Compound	Symmetry	Method	Frequency of the lowest Γ-point optical mode (negative values denote imaginary frequencies) [cm^-1]	Directionally averaged linear coefficient of thermal expansion (CTE) at room temperature [ppm/K]	Overall Grueneisen parameter (T = 300 K)	C_p at room temperature [J/(mol K)]	S_298.15 [J/(mol K)]
PbSSeSn	R3m, No. 160	PET-OMAD-S (machine-learned potential)	39.95	23.44	2.366	102.48	188.80